Computed values

When La5PtSe4 in I4/mmm is calculated with PBEsol+SOC, the superconducting temperature at other mu star (0.10) is 0.00 K and the superconducting temperature at other mu star (0.16) is 0.00 K.